{"formula": "Rb2PbPuSe4", "sg": "P2/m", "xc": "r2SCAN+rVV10", "net magnetic moment [μB/formula unit]": 0.00}
{"formula": "Fe9Se4S4", "sg": "I4/mmm", "xc": "GGA-PBEsol", "remark": "doubtful; another spin order may be lower", "total magnetic moment [μB/formula unit]": 8.94}
{"formula": "CaIr4Zn2As2", "sg": "I4/mmm", "xc": "r2SCAN meta-GGA", "total magnetic moment [μB per formula unit]": 0.00}
{"formula": "Ti4Fe9Ga3", "sg": "Pm-3m", "xc": "r2SCAN meta-GGA", "magnetic moment per formula unit [μB]": 16.99}
{"formula": "CeNi2Al", "sg": "P63/mmc", "xc": "r2SCAN meta-GGA", "net magnetisation [μB per formula unit]": 0.00}
{"formula": "Y4Al3Sn", "sg": "Pmm2", "xc": "r2SCAN meta-GGA", "total magnetic moment per formula unit [μB]": 1.17}
{"formula": "MnIr6Ni5", "sg": "P4/mmm", "xc": "GGA-PBE", "remark": "another spin order may be lower", "total spin moment per formula unit [μB]": 1.13}
{"formula": "YCo2BC", "sg": "Cmcm", "xc": "r2SCAN meta-GGA", "magnetic moment [μB per formula unit]": 0.00}